When orthorhombic AgInSeTe (I2_12_12_1) is calculated with r2SCAN, the enthalpy of formation is -0.44 eV per atom. We ran r²SCAN+rVV10 on triclinic C4H7ON (P-1) and found that its enthalpy of formation is -0.31 eV per atom.